MACE-MPA-0 (machine-learned potential) predicts that hexagonal LaPt (P6_3/mmc) has a cell volume of 108.7 Å³ and a number of formula units Z of 2. PBE gives hexagonal NpB2 (P6/mmm) a unit cell volume of 32.73 Å³, a number of atoms in the cell of 3 and a volume per atom of 10.91 Å³. PBEsol gives W7Mo (R-3m) a volume of the conventional unit cell (hexagonal axes) of 751.2 Å³, a number of formula units Z of 6 and a volume per atom of 15.65 Å³. LDA gives delafossite ScAgO2 (R-3m) a cell volume V (hexagonal axes) of 158.0 Å³ and a number of formula units Z of 3. r2SCAN predicts that monoclinic CuAlSeS (Cc) has a cell volume V of 318.6 Å³, a number of atoms in the cell of 16 and a volume per atom of 19.91 Å³. PET-OMat-S (machine-learned potential) gives monoclinic Pd2Te3 (C2/m) a unit cell volume (Z = 4) of 490.8 Å³. PET-OMat-S+D3(BJ) (machine-learned potential) predicts that tetragonal BiOI has a unit cell volume (Z = 2) of 144.7 Å³. PET-OMAD-S (machine-learned potential) gives A15 Nb3Ge a cell volume V (Z = 2) of 133.2 Å³ and a volume per atom of 16.65 Å³. r2SCAN gives monoclinic SrC2N2S2 (C2/c) a unit-cell volume of 537.4 Å³, a number of atoms in the cell of 28 and a volume per atom of 19.19 Å³. optPBE-vdW predicts that tetragonal Tl2SBr2Cl4 (I4/mmm) has a cell volume (Z = 2) of 511.5 Å³. r²SCAN+rVV10 predicts that LaPSeS3 (I41cd) has a conventional cell volume of 2437 Å³ and a number of formula units Z of 16. r²SCAN+U predicts that K2NiMnF6 (I4/mmm) has a cell volume (Z = 4) of 548.8 Å³. LDA gives monoclinic In4GaSb3As2 (Cm) a volume of the conventional unit cell (20 atoms) of 599.9 Å³. r2SCAN gives orthorhombic Ir4SnPb3 (Imm2) a volume of the unit cell (16 atoms) of 331.0 Å³. PBEsol gives gray tin (Sn) a cell volume of 279.4 Å³ and a number of atoms in the cell of 8. PET-OMat-S (machine-learned potential) gives trigonal Hf2Zr3N4 (P-3m1) a cell volume V (9 atoms) of 119.4 Å³. SevenNet-l3i5 (machine-learned potential) predicts that Sc2TiAlO6 (P4/mmm) has a unit-cell volume of 105.7 Å³ and a number of atoms in the cell of 10. PBEsol gives cubic CsAlSe2 (Fd-3m) a unit-cell volume of 1221 Å³, a number of formula units Z of 8 and a volume per atom of 38.15 Å³. r²SCAN+rVV10 gives trigonal NaLi2PuBi2 (P-3m1) a conventional cell volume (Z = 1) of 148.3 Å³. r²SCAN+U predicts that monoclinic Fe5Si3O12 (Cc) has a cell volume of 1621 Å³ and a number of atoms in the cell of 160. PET-OMAD-S (machine-learned potential) predicts that MgAgAs-type LuPtSb has a unit-cell volume of 269.6 Å³ and a number of atoms in the cell of 12. r²SCAN+rVV10 gives monoclinic GaPSeS3 (P2_1/c) a conventional cell volume of 575.5 Å³, a number of formula units Z of 4 and a volume per atom of 23.98 Å³. HSE06 gives monoclinic Hf5Zr3S4 (Cm) a unit cell volume of 469.7 Å³ and a number of formula units Z of 2. vdW-DF2 gives orthorhombic BaSr3S4 (Cmmm) a cell volume V of 487.7 Å³ and a number of formula units Z of 2.